Q: What does r²SCAN+rVV10 give for bilayer Ta2Pd3Te5 (remark: this method failed a lab check: work of separation)?
A: The work of separation W_sep is 0.353 J m⁻².

Task: estimate the r²SCAN+rVV10 result for K4IBr3 (Pm-3m).
Answer: electron band mass 0.38 m_e

Q: What does GW (G₀W₀@r²SCAN) give for AlInPSb (Pmm2)?
A: The calculated minimum vertical band gap is 1.018 eV.

Task: estimate the DFT (r2SCAN) result for WTa3C4 (Amm2).
Answer: lowest ω_opt(Γ) (< 0 if imaginary) 91.87 1/cm

Task: estimate the DFT (r2SCAN) result for AgCu3Ta4O12 (Im-3).
Answer: asymmetry parameter η of the Ta EFG tensor 0.00, absolute value of the nuclear quadrupole coupling constant of tantalum 228 MHz, frequency of the uppermost Ta NQR line 48.8 MHz, EFG tensor eigenvalue Vzz for O -1.86 ×10²¹ V/m², asymmetry parameter η of the O EFG tensor 0.43 and absolute value of the nuclear quadrupole coupling constant of oxygen 1.15 MHz

Task: estimate the r²SCAN with HSE06 band edges result for the Ag_i defect in MgO (in the growth regime where the defect forms most readily).
Answer: formation energy for EF in the middle of the band gap 9.95 eV

Task: estimate the DFT (r2SCAN) result for Al4Pt3Ca2Si (P-4m2).
Answer: wavelength at the reflectance minimum 670 nm and minimum reflectance of the dip 59 %

Task: estimate the rev-vdW-DF2 result for ZrHfSeS5 (Pm).
Answer: lowest ω_opt(Γ) (< 0 if imaginary) 67.05 1/cm

Q: What does DFT (r2SCAN) give for La5InSn2 (I4/mcm)?
A: The net magnetic moment μ is 0.2 Bohr magnetons per atom.

Q: What does r²SCAN+rVV10 give for SnHg2Rb2Te4 (C2/m)?
A: The cell volume per atom is 36 Å3/atom.

Q: What does SevenNet-0+D3(BJ) (machine-learned potential) give for Ga4In3P3Sb4 (R3m) (under 4 GPa pressure)?
A: The cell volume per atom is 25 Å3/atom.

Q: What does DFT (PBEsol) give for BiCu2In2Sb (P-4m2) (under 4 GPa pressure) (remark: doubtful: the k-mesh, or the interpolation on it, may be too coarse)?
A: The mean density of states in a window of roughly ±0.2 eV centred on EF is 0.484 states/eV per atom.

Q: What does r²SCAN with HSE06 band edges give for Mg on Al's site in MgAl2O4 (Cmcm) (in the growth that favours it most) (remark: further charges may be stable)?
A: The E_form at the VBM (q = 0) is 1.22 eV and the E_form at the VBM (q = -1) is 2.69 eV.

Task: estimate the hybrid DFT (HSE06) result for Cu3O2(AsF6) (C2/m).
Answer: size of the largest magnetic moment inside any copper atomic sphere 0.61 μB

Task: estimate the DFT (r2SCAN) result for AlZnCu2La (I-4m2) (remark: elastically unstable).
Answer: ρ_calc 6.47 g/cc

Task: estimate the DFT (r2SCAN) result for the V_Ga^× defect in Ga29Mn6 (P-1) (Ga-rich chemical potentials, position 2i, (x, y, z) = (0.05, 0.9, 0.02)).
Answer: formation energy of the unrelaxed defect 0.92 eV and net moment change 0.1 μB